First-principles data

triclinic C10H10AgN2S8 (No. 2) / optB88-vdW / density of states within about 0.4 eV of the Fermi level 0.183 states/eV per atom
monoclinic TeSe2 (No. 5), holes in the valence band / HSE06 with spin–orbit coupling / Seebeck coefficient at 600 K (doping 1e+18 per cm³) 634 μV/K / Seebeck coefficient at 600 K (doping 1e+19 per cm³) 437 μV/K / Seebeck coefficient at 600 K (doping 1e+20 per cm³) 249 μV/K / Seebeck coefficient at 600 K (doping 1e+21 per cm³) 87 μV/K
rhombohedral NiGeO3 (No. 155) / r2SCAN / bulk modulus 226 GPa
ScInW2O8 (P-3m1) / optB86b-vdW (remark: doubtful: the result may owe much to the strain of another method's geometry) / calculated widest gap near the Fermi level 3.805 eV / calculated gap between filled and empty levels 3.805 eV
monoclinic K14Fe4O13 (No. 14) / HSE06 / sizes of the largest moments within atomic spheres (Fe) 3.73 μB / sizes of the largest moments within atomic spheres (O) 0.21 μB
tetragonal TaPd7 (No. 139) / r2SCAN (remark: metallic, and in good metals electrons carry most of the heat) / bulk over shear modulus 2.53 / longitudinal sound speed 4.88 km/s / transverse sound speed 2.48 km/s / mean sound speed 2.78 km/s / Debye temperature 335 K / minimum lattice thermal conductivity 0.90 W/(m K)
monoclinic CrCuTe4 (No. 10), -3% biaxial strain in the (100) plane / r2SCAN / lowest optical phonon at the zone centre (negative if imaginary) 51.32 cm⁻¹
Ni2SiO4 (Fd-3m) / r2SCAN+U / net moment 0.0 μB/atom
monoclinic Y6Pt2Se3S (No. 12) / r2SCAN / permittivity at 633 nm (ε1) 3.8 / permittivity at 633 nm (ε2) 3.9
tetragonal Mn3FeAl4 (No. 123), -1.5% biaxial strain in the (110) plane / SevenNet-0 (machine-learned potential) / lowest optical phonon at the zone centre (negative if imaginary) 104.1 cm⁻¹
monoclinic C4SBr4 (No. 7) / HSE06 / calculated band gap 3.9 eV
tetragonal In12GaBi3 (No. 123) / r2SCAN / wavelength (dip in reflectance) 580 nm / reflectance (dip in reflectance) 79 %
trigonal PtGaGe (No. 156) / r2SCAN / volume 18 Å³/atom
Ti3In2Se6 (C2/m), V substituting for Ti (site 2 of 2), 1 in 9 / r2SCAN / density of states within about 0.4 eV of the Fermi level 0.367 states/eV per atom / spin polarisation near the Fermi level 52.75 % / net spin moment of the cell 1.06 μB / largest spin moment on one atom 2.330 μB
trigonal Li2TaNbO4 (No. 164), 2 + 2 superlattice / PBEsol+DMFT / largest lasting moment of a d shell in the paramagnet 0.060 μB / largest instantaneous moment of a d shell 1.512 μB
rhombohedral Mg2Zn3Al (No. 166), -1.6% biaxial strain in the (0001) plane / PBEsol / lowest optical phonon at the zone centre (negative if imaginary) 76.51 cm⁻¹
monoclinic PrVO3 (No. 14), (10-1) face, 2 O termination above O / r2SCAN+U / mean surface energy 1.51 J/m² / mean tensile surface stress averaged over directions 1.6 N/m
tetragonal Sc2Pt9Ge (No. 123) / r2SCAN / mean interband ε2 from 800 to 2500 nm 31
orthorhombic PtSnSe (No. 29) / r2SCAN / hole mass (along b) 0.24 m_e / hole mass (along a) 0.45 m_e / hole mass (along c) 0.62 m_e
perovskite LiNiH3, spin-orbit: if heavy / linear response in r2SCAN / electron-phonon coupling λ in r2SCAN, with any correction for spin-orbit coupling 0.27
triclinic Y4Pt9Al24 (No. 2) / r2SCAN / states at Fermi level with spin-orbit coupling 0.19 per eV per atom / cohesive energy with spin-orbit coupling 5.01 eV/atom
tetragonal Mg2PdIn8 (No. 123) / r2SCAN / interband ε2 (0.5 eV) 192 / interband ε2 (0.75 eV) 106 / interband ε2 (1 eV) 55 / interband ε2 (1.25 eV) 48 / interband ε2 (1.5 eV) 41 / interband ε2 (2 eV) 19
tetragonal La3Cr2N6 (No. 139), double counting: following, bands: r2scan, kelvin: 600 / r2SCAN+DMFT at 600 K / magnetic ions' share of the states at the poorer edge of the gap by DMFT, taken as 0 if there is no gap or a wide band sets it 0.00 %
tetragonal LuCoC (No. 131), (103) face, half a plane of Co termination above Lu / r2SCAN / moment within spheres of topmost atoms (Co) 1.46 μB
trigonal Fe7SnAl4 (No. 164) / HSE06 / net moment 1.5 μB/atom
orthorhombic Mn2Co2GeSi (No. 26) / r2SCAN / elastic constant (C44) 82.9 GPa / elastic constant (C55) 90.3 GPa / elastic constant (C66) 97.1 GPa
Ti3Ge (Pm-3n) / r2SCAN / elastic constant (C11) 231 GPa / elastic constant (C12) 77.2 GPa / elastic constant (C44) 62.9 GPa
Sr3CaMn2Ti2O12 (Cmm2) / r2SCAN+U shifted to the HSE06 gap / calculated onset above band gap 0.54 eV / onset of direct absorption at 10 per μm 2.91 eV / direct absorption at 589 nm 0.00 per μm / efficiency of an ideal solar cell 0.5 μm thick by direct absorption 9.5 %
rhombohedral HgMn4Br8 (No. 166) / r2SCAN+U+rVV10 shifted to the HSE06 gap / refractive index at 589 nm (across c) 1.89 / refractive index at 589 nm (along c) 1.87
spinel tin nitride (No. 227), N vacancy defect (Vac_N), in equilibrium with the phases into which the crystal would decompose / r2SCAN with HSE06 band edges / formation energy with Fermi level at valence band top (charge +3) -1.59 eV / formation energy with Fermi level at valence band top (charge +2) -1.01 eV / formation energy with Fermi level at valence band top (charge +1) -0.26 eV / formation energy with Fermi level at valence band top (charge 0) 1.37 eV
monoclinic MgVSi2O6 (No. 15) / r2SCAN+U / electrons per atom (filled shells, V 3d) 3.5 / band centre from the valence band top (filled shells, V 3d) -0.86 eV / electrons per atom (filled shells, Si 3p) 0.9 / band centre from the valence band top (filled shells, Si 3p) -7.39 eV / electrons per atom (filled shells, O 2p) 5.2 / band centre from the valence band top (filled shells, O 2p) -5.63 eV
tetragonal Rb2AgPuCl6 (No. 87) / r2SCAN+U / energy of formation -2.0 eV/atom